| Compound | Symmetry | System | experimental value | Functional | Remark | Result |
|---|---|---|---|---|---|---|
| KScO2 | #166 | 300 K | - | DFT (r2SCAN) | - | lattice contribution to the thermal conductivity 9.9 W/mK; lattice thermal conductivity κ_l in the absence of isotopic disorder 10 W/mK; lattice thermal conductivity of a polycrystal with 100 nm grains 7.3 W/mK; lattice thermal diffusivity 4.0 mm²/s; C_V 2.50 MJ/(m³ K); heat-capacity-weighted relative anharmonic linewidth (% of phonon frequency) 1.9 |
| CoAl(110) on Mo2C(111) (ζ-Fe2N structure) | - | - | - | r2SCAN+rVV10 | - | ideal work of separation 3.30 J/m^2; adhesion work (no more than twice the surface energy of the metal) 3.30 J/m^2; contact angle (CA) 76.6 degrees; interfacial separation 1.70 Å |
| MgHf2Co3 | #123 | - | - | DFT (r2SCAN) | - | Fermi-level DOS projected onto Hf 5d orbitals (per eV per Hf atom) 0.54; Fermi-level DOS projected onto Co 3d orbitals (per eV per Co atom) 0.36 |
| tetragonal SrC2 | I4/mmm | - | density = 3.19 g/cm³ (pycnometry) | DFT (r2SCAN) | - | energy above the convex hull 11 meV per atom; cohesive energy (E_coh) 5.81 eV/atom; ρ 3.24 g/cc |
| YScNi4 | #216 | - | - | DFT (r2SCAN) | - | yttrium 4d occupation number per atom 2.5; centroid of the occupied Y 4d PDOS (E_F = 0) -2.67 eV; scandium 3d occupation number per atom 1.9; centroid of the occupied Sc 3d PDOS (E_F = 0) -2.31 eV; nickel 3d occupation number per atom 8.9; centroid of the occupied Ni 3d PDOS (E_F = 0) -2.02 eV |
| LaPdAu2Zn2 | #65 | - | - | DFT (r2SCAN) | - | bare conduction-electron plasma energy E_p 5.57 eV; lowest bare plasma energy over all polarisations 4.56 eV; ħω of the lowest plasmon 9.27 eV; Q_LSP (−ε′/ε″) at 633 nm 0.85; solar absorptance at zero transmittance 34 %; visible light transmittance of a 10 nm film 43 % |
| YTaAl | #129 | - | - | hybrid DFT (HSE06) | - | frequency of the lowest Γ-point optical mode (negative values denote imaginary frequencies) 110.4 cm⁻¹ |
| BGGS (BaGa2GeS6) | #15 | - | - | r2SCAN+rVV10 | - | ΔH_f -1.03 eV/atom |
| P4/mbm V3B2(100) on Pnma SrH2(100) | - | - | - | r2SCAN+rVV10 | this method failed a lab check: work of separation | ideal work of separation 2.10 J/m^2 |
| HfZr3C2 | #164 | - | - | DFT (r2SCAN) | - | DOS(E_F) 0.55 per eV per atom |
| P6/mmm HfB2(10-11) on Fm-3m MgO(100) | - | - | - | r2SCAN+rVV10 | this method failed a lab check: work of separation | ideal work of separation 1.23 J/m^2 |
| PbCdF6 | #148 | - | - | r2SCAN+SOC | - | bandgap (r2SCAN, SOC included) 3.06 eV |